1. C10H7O5W [P-1]: r²SCAN + SOC r2SCAN E_g w/ SOC 2.14 eV
2. Ba2AlTaO6 [R-3m]: r²SCAN + SOC r2SCAN E_g w/ SOC 3.79 eV
3. Sr3Sn2 [P43212]: r²SCAN + SOC r2SCAN E_g w/ SOC 0.46 eV
4. magnesium chloride bromide [P21/m]: r²SCAN + SOC r2SCAN E_g w/ SOC 5.42 eV